Sn2Pb2HgTe5 (space group R3m, #160) was studied in SevenNet-0 (machine-learned potential) (remark: without LO-TO splitting), where its maximum zone-center phonon frequency (no LO-TO splitting) equals 136 1/cm.

ZnSiN2(010)/BAs(110) was studied in r2SCAN+rVV10, where its work of separation W_sep equals 1.87 J/m^2, its smallest cross-interface atomic separation equals 1.46 Å and its interface dipole potential step ΔV equals -0.66 eV.

Within r²SCAN, Cr2VS4 (space group Pbam) is found to have an ωp of 1.49 eV, an RMS Fermi velocity of 1.87 ×10⁵ m/s, a ρ·λ of 46.9 ×10⁻¹⁶ Ω m², a plasma frequency along the direction where it is lowest of 0.77 eV, a maximum plasma energy ħω_p of 1.81 eV and a product of bulk resistivity and mean free path (ρ0λ) along the optimal axis of 32.1 ×10⁻¹⁶ Ω m².

Mg3CuGa3 (space group C2/m) was studied in r²SCAN, where its imaginary part of the interband dielectric function at 0.5 eV equals 86, its imaginary part of the interband dielectric function at 0.75 eV equals 49, its imaginary part of the interband dielectric function at 1 eV equals 37, its imaginary part of the interband dielectric function at 1.25 eV equals 28, its imaginary part of the interband dielectric function at 1.5 eV equals 24 and its imaginary part of the interband dielectric function at 2 eV equals 21.

V4Ge2C (space group Pmma, #51) was studied in r²SCAN, where its D_calc equals 6.67 g/cm^3, its E_hull (compound itself excluded from the hull) equals 207 meV/atom, its atomization energy per atom equals 5.17 eV/atom and its N(EF) equals 0.74 per eV per atom.

In2Pt9Co (space group P4/mmm, #123) was studied in r2SCAN + spin-orbit coupling, where its spin magnetisation equals 0.21 T.

P-type carriers in GaSr2SbO6 (space group I4/m, #87) was studied in HSE06 + spin-orbit coupling, where its maximum PF/τ at 300 K equals 31 ×10¹⁰ W/(m K² s), its maximum PF/τ at 600 K equals 56 ×10¹⁰ W/(m K² s) and its maximum PF/τ at 900 K equals 66 ×10¹⁰ W/(m K² s).

AgKCsBr3 (space group P21/m, #11) was studied in r2SCAN + spin-orbit coupling, where its r2SCAN band gap with spin-orbit coupling equals 3.00 eV.

Within DD-RSH-CAM, an oxygen vacancy defect (VO) in ordered Hf0.5Ti0.5O2 (space group P2/c, #13) (4g (0.24, 0.08, 0.59)) (remark: further charges may be stable) is found to have a transition level ε(2+/1+) measured from the VBM of 3.80 eV, a transition level ε(2+/1+) measured down from the CBM of 1.99 eV, a transition level ε(1+/0) measured from the VBM of 5.26 eV and a transition level ε(1+/0) measured down from the CBM of 0.53 eV.

glassy niobium lanthanum oxide (Nb0.78La0.22O2.28) was studied in r2SCAN+rVV10 (remark: a learned potential made the glass; this method failed its lab check; its conductivities tend to be low), where its κAF(100 K) equals 0.381 W/mK, its κAF(150 K) equals 0.517 W/mK, its κAF(200 K) equals 0.613 W/mK, its κAF(250 K) equals 0.682 W/mK, its κAF(400 K) equals 0.799 W/mK and its κAF(500 K) equals 0.837 W/mK.

MoCsO2F3 (space group Imma, #74) was studied in r2SCAN + spin-orbit coupling, where its magnitude of the valence-band spin splitting equals 0.00 meV, its VB spin-splitting coefficient α equals 0.00 eV Å, its conduction-band spin splitting equals 0.00 meV and its coefficient α of the linear-in-k spin splitting in the conduction band equals 0.00 eV Å.

Pt5MnNb4 (space group P4/mmm, #123) was studied in r²SCAN, where its D(EF) with spin-orbit interaction equals 0.44 per eV per atom and its atomisation energy per atom including spin-orbit effects equals 6.15 eV/atom.